r²SCAN predicts that Mn5Ru intermetallic (space group #65) has a formation energy per atom of -0.09 eV per atom. LAK gives BaNa2GeSSe3 (space group #1) (remark: doubtful: it includes the strain energy of another functional's geometry) a formation energy per atom of -1.32 eV per atom. r²SCAN+D3(BJ) predicts that Na2Al2S3Te (space group #5) (remark: doubtful: it includes the strain energy of another functional's geometry) has a formation energy per atom of -1.31 eV per atom. SCAN predicts that LaRhP (lanthanum rhodium phosphide) (space group #194) has a formation energy per atom of -1.38 eV per atom. r²SCAN predicts that V15Al intermetallic (space group #221) has a formation energy per atom of -0.05 eV per atom. MS-PBEl predicts that Sc4SbGaN2 (space group P-6m2) has a formation energy per atom of -1.23 eV per atom. r²SCAN predicts that YAu4Ge2 (yttrium gold germanide) (space group #65) has a formation energy per atom of -0.36 eV per atom. r²SCAN+rVV10 gives LiAgThTe3 (lithium silver thorium telluride) (space group #63) a formation energy per atom of -0.99 eV per atom. r²SCAN+U+rVV10 gives MnAl2I4Br4 (space group #12) a formation energy per atom of -1.01 eV per atom. optB88-vdW predicts that Zn2GaSn intermetallic (space group #51) (remark: doubtful: it includes the strain energy of another functional's geometry) has a formation energy per atom of 0.16 eV per atom. r²SCAN predicts that Ba4EuPt3O12 (barium europium platinum oxide) (space group #12) has a formation energy per atom of -2.02 eV per atom. optB86b-vdW gives Ba4Cu intermetallic (space group #166) a formation energy per atom of -0.02 eV per atom. rVV10 predicts that ReTe2 (rhenium telluride) (space group #187) has a formation energy per atom of 0.28 eV per atom. r²SCAN predicts that LiCeU2Se4 (lithium cerium uranium selenide) (space group #10) has a formation energy per atom of -1.68 eV per atom. r²SCAN predicts that NaTlIn2Cl4 (sodium thallium indium chloride) (space group #10) has a formation energy per atom of -1.24 eV per atom. r²SCAN gives Y2Al3Si (space group Pmm2) a formation energy per atom of -0.58 eV per atom. revTPSS predicts that Nb2MnIn (space group P4/mmm) (remark: doubtful: it includes the strain energy of another functional's geometry) has a formation energy per atom of -0.02 eV per atom. GGA-PBEsol predicts that AuGaSeS (space group #5) has a formation energy per atom of -0.35 eV per atom. PET-OMat-S+D3(BJ) (machine-learned potential) predicts that CaIn2P2 (space group R-3m) has a formation energy per atom of -0.62 eV per atom. r²SCAN+D3(BJ) predicts that TlGaSeTe (space group P-6m2) has a formation energy per atom of -0.30 eV per atom. PET-OMat-S (machine-learned potential) predicts that MnZn12 intermetallic (space group #204) has a formation energy per atom of 0.04 eV per atom. r²SCAN+U gives Fr2CuCr4O14·2H2O (space group #2) a formation energy per atom of -1.57 eV per atom. GGA-PBEsol predicts that Fe6PtNi2 intermetallic (space group #12) has a formation energy per atom of -0.01 eV per atom. r²SCAN predicts that TlGaTe2 (space group I4/mcm) (no spin) has a formation energy per atom of -0.04 eV per atom.